Simulation summary

According to r2SCAN, BaAg2CrS4 [I222] has an electron mass (along b) of 1.6 m_e, an electron mass (along a) of 3.0 m_e and an electron mass (along c) of 4.6 m_e. According to r2SCAN+rVV10, C11H15N3O5 [P-1] has an electron mass (along a) of 1.6 m_e and an electron mass (at 12° from the normal to the ac plane) of 38 m_e. According to r2SCAN+U, MnBaKO4 [Pnma] has an electron mass (along b) of 1.4 m_e, an electron mass (along c) of 15 m_e and an electron mass (along a) of 24 m_e. At the r2SCAN+rVV10 level, ZnTlKBr4 [P2_1/m] shows an electron mass (at 6° from [10−1]) of 0.67 m_e, an electron mass (along b) of 0.81 m_e and an electron mass (at 9° from [101]) of 1.6 m_e. At the r2SCAN level, Mg3K2CsH9 [R-3m] shows an electron mass (in the ab plane) of 0.40 m_e and an electron mass (along c) of 0.52 m_e. According to r2SCAN+rVV10, ScNaBr3 [P-1] has an electron mass (at 17° from [110]) of 6.4 m_e, an electron mass (at 17° from c) of 26 m_e and an electron mass (at 25° from the normal to the bc plane) of 38 m_e. At the r2SCAN level, AlLaSrS4 [P2_1/m] shows an electron mass (at 11° from c) of 0.53 m_e, an electron mass (along b) of 0.71 m_e and an electron mass (at 11° from the normal to the bc plane) of 0.86 m_e. At the r2SCAN+rVV10 level, AgS2 [C2/m] shows an electron mass (at 3° from the normal to the ab plane) of 0.22 m_e, an electron mass (along b) of 0.25 m_e and an electron mass (at 3° from a) of 1.2 m_e.